Computed values

r²SCAN+rVV10 gives Sb4Te3 (0001) (R-3m, rhombohedral) (top layer Te, then Sb, Te, Sb, Te and Sb) a work function φ of 4.45 eV.
r²SCAN+U gives CaZnMn(AsO4)2(OH)·H2O (P1, triclinic) a magnetization M of 0.00 μ_B/atom.
DFT-PBEsol predicts that V3HfP2 (I4mm, tetragonal) (+1.5% biaxial strain in the (110) plane) has a lowest zone-center optical phonon frequency (negative if imaginary) of 115.5 cm-1.
DFT-r2SCAN predicts that Cu3IrCa2 (R-3m, rhombohedral) has a L* (CIELAB colour) of 83, an a* coordinate in CIELAB color space of -1, a b* of 2 and a colour coordinate C* (CIELAB) of 3.